formula & symmetry & case & observed & method & remark & result \\
\hline
Sc3S2 & R-3m & - & - & DFT (PBEsol) & - & ρ 3.50 g/cc; E_hull (compound itself excluded from the hull) 27 meV per atom; total density of states (TDOS) at E_F 1.06 per eV per atom \\
SrTcO3 & C2/m & (100) surface, 18.2 Å film & - & HSE06 hybrid DFT & - & surface EA 2.6 eV \\
Mn5V3 & Cmmm & - & - & r2SCAN meta-GGA & metallic, and in good metals electrons carry most of the heat & bulk modulus divided by modulus of rigidity 1.15; compressional wave velocity 5.60 km/s; transverse speed of sound 3.55 km/s; average speed of sound 3.91 km/s; T_D 484 K; minimum lattice thermal conductivity 1.2 W/m·K \\
NbIrCuAl & F-43m & - & - & r2SCAN meta-GGA & - & number of 4d electrons per niobium atom in filled states 4.3; VBM-referenced center of mass of the occupied Nb 4d partial DOS -3.01 eV; number of 5d electrons per iridium atom in filled states 8.0; VBM-referenced center of mass of the occupied Ir 5d partial DOS -3.52 eV; number of 3d electrons per copper atom in filled states 9.7; VBM-referenced center of mass of the occupied Cu 3d partial DOS -3.16 eV \\
Fe3PuB2 & P6/mmm & La_{Pu}, dopant: La, 16.7% & - & DFT-LDA & - & DOS within ~0.4 eV of E_F 1.218 states/eV per atom; spin polarisation of the electronic states near the Fermi level 54.39 %; total spin moment m_s of the cell 13.12 μ_B; maximum spin magnetic moment on a single atom 3.822 μ_B \\
CaCs2F4 & I4/mmm & - & - & r2SCAN shifted to the HSE06 gap & - & long-wavelength refractive index 1.50; high-frequency dielectric constant ε_∞ 2.25; refractive index at 589 nm 1.51; double refraction at long wavelengths 0.003; Δn(589 nm) 0.003; Abbe number V_d 84 \\
arsenic telluride (201) (C2/m) with a TmAu(100) (Pm-3m) overlayer & - & - & - & r2SCAN+rVV10 with HSE06 band edges & this method failed a lab check: a barrier's change between two metals on one substrate; 4f levels left out & barrier height Φ_Bn 0.28 eV; barrier height Φ_Bp 0.38 eV \\
InZn2Mg5 & I4/mcm & - & - & r2SCAN meta-GGA & - & Zn 3d contribution to N(E_F) in states per eV per Zn atom 0.005; In 5s contribution to N(E_F) in states per eV per In atom 0.073; In 5p contribution to N(E_F) in states per eV per In atom 0.49 \\
MgGeN2 & R-3m & +1% [11-20] uniaxial strain & - & DFT (PBEsol) & - & mean strain normal to the load axis -0.185 % \\
CdSe & P6_3/m & at 300 kelvin & CdSe (hexagonal, point group 6mm, P63mc): thermal conductivity 6.2 W/(m K) (single crystal, in the basal plane, 293 K), thermal conductivity 6.9 W/(m K) (single crystal, along c, 293 K) & r2SCAN+rVV10 & - & κ_L,a 0.67 W/m·K; lattice thermal conductivity κ_l in the b direction 0.67 W/m·K; κ_L along c 1.4 W/m·K \\
AuPdIn & C2/m & - & - & MACE-MPA-0 (machine-learned potential) & - & volume 18 A^3/atom \\
DySeO3Cl & Pnma & - & - & r2SCAN meta-GGA & - & elastic shear modulus 22.3 GPa; Young's modulus E 57.3 GPa; Poisson's ratio ν 0.28; ρ 4.86 g/cc; modulus of hydrostatic compression 34.2 GPa; universal anisotropy index (5G_V/G_R + K_V/K_R − 6) 5.7 \\
CrFe6Ge6 & P6/mmm & - & - & PET-OMat-S (machine-learned potential) & - & Hill shear modulus 76.98 GPa; Young's modulus (Voigt–Reuss–Hill average) 192.4 GPa; C11 238.4 GPa; C12 102.9 GPa; C13 50.71 GPa; C33 267.0 GPa \\
CoK2Br4 & P2_1/m & - & - & r2SCAN+U+rVV10 & - & enthalpy of formation -1.4 eV/atom \\
Sr3Fe3NbSi2O14 & P321 & - & - & harmonic phonons in HSE06 (as a correction to r2SCAN's, with PBEsol+U's Born charges) & - & HSE06 mean phonon frequency ⟨ω⟩ 386 cm⁻¹; zero-point vibrational energy calculated with HSE06 71.9 meV per atom; phonon ω_min over cell-doubling q (HSE06, < 0 if imaginary) 52 cm⁻¹; upper limit of the phonon spectrum calculated with HSE06 1029 cm⁻¹; HSE06-calculated single-axis √⟨u²⟩ of Sr at T = 0 K 0.043 angstrom; ⟨F⟩_Sr (HSE06) 98 N/m \\
MnBa2O4 & I4/mmm & - & - & r2SCAN+U & - & maximum on-site magnetic moment 2.62 μ_B; saturation magnetisation μ_0M_s 0.00 T; energy of the lowest non-ferromagnetic order relative to the ferromagnetic state -27 meV per magnetic atom \\
DyPdBi & F-43m & Sn on Bi's site & - & HSE06 hybrid DFT & 4f levels left out & acceptor ionization energy (0/1-) 0.00 eV; E_CBM - E(0/1-) 0.24 eV \\
O'3-NaNiO2 & C2/m & - & - & r2SCAN+U shifted to the HSE06 gap & - & calculated optical absorption onset relative to E_g 0.29 eV; direct optical absorption onset E_onset at 10 μm⁻¹ 2.74 eV; coefficient of direct absorption for 589 nm light 0.00 per μm; ideal solar cell efficiency for a 0.5 μm thick absorber with direct absorption only 10.0 % \\
selenium(10-10) (P3_121) on top of dysprosium oxytelluride (103) (I4/mmm) & - & - & - & r2SCAN+rVV10 & - & W_sep 0.41 J/m²; shortest interatomic distance across the interface 2.64 angstrom; interfacial dipole energy 0.33 eV \\
CaEuO2H2Cl2 & P3m1 & - & - & r2SCAN meta-GGA & - & average QTAIM atomic volume of Ca 13.1 Å³; average QTAIM atomic volume of Eu 19.4 Å³; average QTAIM atomic volume of O 17.6 Å³; average QTAIM atomic volume of H 2.5 Å³; average QTAIM atomic volume of Cl 31.3 Å³ \\
GdCaO2 & R-3m & - & - & r2SCAN meta-GGA & - & average gadolinium spin moment with its induced spin polarisation included 7.24 μ_B \\
amorphous iron-tantalum-boron alloy (55 at.% Fe, 10 at.% Ta and 35 at.% B) & - & - & - & r2SCAN meta-GGA & a learned potential made the glass & harmonic specific heat at 100 K 0.178 J/g·K; harmonic specific heat at 150 K 0.260 J/g·K; harmonic specific heat at 200 K 0.316 J/g·K; harmonic specific heat at 250 K 0.354 J/g·K; harmonic specific heat at 300 K 0.381 J/g·K; harmonic specific heat at 400 K 0.414 J/g·K \\
rhenium(10-10) (P6_3/mmc) on top of germanium selenide (100) (Pnma) & - & - & - & r2SCAN+rVV10 & - & shortest interatomic distance across the interface 2.42 angstrom; interfacial dipole energy 0.752 eV \\
Al3BP3As & Pmm2 & -0.5% biaxial strain in the (001) plane & - & r2SCAN meta-GGA & - & lowest zone-center optical phonon frequency (negative if imaginary) 98.78 cm⁻¹; direction-averaged lattice contribution to the thermal conductivity at 300 K 35.73 W/m·K; mean κ_lat of the monoisotopic crystal at T = 300 K 35.85 W/m·K \\
CuAlGeS4 & I-4 & - & - & r2SCAN meta-GGA & signs depend on the cell's orientation & electro-optic tensor element r63 -2.02 pm/V; electro-optic tensor element r41 -1.78 pm/V; electro-optic tensor element r13 -1.04 pm/V; electro-optic tensor element r51 -0.88 pm/V \\
G-phase Al12Mn & - & - & - & r2SCAN meta-GGA & - & pressure derivative of the highest mode frequency 7.5 cm-1/GPa; mode gamma of the highest-energy phonon 1.68; minimum Grüneisen coefficient of vibrational modes with wavenumbers of at least 50 cm-1 0.8; B_0 81 GPa \\
RhNi6Zr2 & C2/m & - & - & r2SCAN meta-GGA & - & local magnetic moment on Zr -0.04 μ_B; local magnetic moment on Rh 0.08 μ_B \\
MoBO3 & R-3c & temperature: 300 & - & r2SCAN+U & - & four-phonon contribution to the total scattering rate of heat-carrying phonons at 300 K (BTE, r2SCAN+U) 3.1 %; r2SCAN+U BTE phonon MFP at 50% thermal conductivity accumulation at 300 K 94.5 nm \\
MnB2GeO6 & R-3 & - & - & r2SCAN+rVV10 & - & maximum spin magnetic moment on a single atom 4.454 μ_B \\
GdTiTaO6 & P21/c & - & - & r2SCAN meta-GGA & - & volume 12 A^3/atom \\
Sn3GaBa3 & C2/m & 119Sn Mössbauer resonance & - & r2SCAN meta-GGA & - & mean isomer shift δ with respect to CaSnO3 or SnO2 2.09 mm/s \\
Cd6HgSeTe6 & R3m & - & - & PET-OMat-S+D3(BJ) (machine-learned potential) & - & C44 9.24 GPa; ν_VRH 0.372; longitudinal wave speed c_L in a polycrystal 2.999 km/s; transverse acoustic velocity v_T in polycrystalline form 1.355 km/s; Debye temperature derived from elastic moduli 140.5 K \\